LuSbO3 (space group R-3, #148) by PBE → conventional cell volume (hexagonal axes) 461.9 Å³, number of atoms in the cell 30
BaCaZn2Ge2 (space group P-3m1, #164) by r²SCAN+SOC → conventional cell volume (6 atoms) 146.2 Å³
wolframite-type GaTaO4 (space group P2/c) by MACE-MPA-0 (machine-learned potential) → conventional cell volume 131.9 Å³, number of atoms in the cell 12
B6O (space group Cmcm, #63) by r2SCAN → conventional cell volume (56 atoms) 409.4 Å³
LaPd2Si (space group R-3m, #166) by optB88-vdW → conventional cell volume (hexagonal axes) 247.0 Å³, number of atoms in the cell 12
KTa2Se6 (space group C2/m, #12) by r2SCAN → conventional cell volume 977.8 Å³, number of formula units Z 4, volume per atom 27.16 Å³
Hf2FeSi (space group Pmmn, #59) by PBEsol → conventional cell volume 129.6 Å³, number of formula units Z 2
Y3TiO (space group Pm-3m) by LDA (remark: doubtful) → conventional cell volume 101.0 Å³, number of atoms in the cell 5
MgAuAs (space group Pnma, #62) by r2SCAN → conventional cell volume (12 atoms) 230.8 Å³, volume per atom 19.23 Å³
Ca2Rh2SnSiN2 (space group P21/m) by PET-OMAD-S (machine-learned potential) → conventional cell volume 273.8 Å³, number of atoms in the cell 16
Pb2HgSTe2 (space group I4/mmm, #139) by r2SCAN → conventional cell volume 388.3 Å³, number of atoms in the cell 12
Fr2GeH6 (space group Fm-3m) by r2SCAN → conventional cell volume (36 atoms) 681.1 Å³
LiVTe2 (space group C2/m, #12) by r2SCAN → conventional cell volume 187.8 Å³, number of atoms in the cell 8
CdGaF5 (space group Immm, #71) by r2SCAN → conventional cell volume (14 atoms) 195.3 Å³, volume per atom 13.95 Å³
Cu2MnSnS4 (space group I-4, #82) by PBEsol (remark: not the ground state) → conventional cell volume 313.8 Å³, number of formula units Z 2
Ba4Si5Ge3 (space group R3, #146) by r2SCAN → conventional cell volume (hexagonal axes) 947.9 Å³, number of formula units Z 3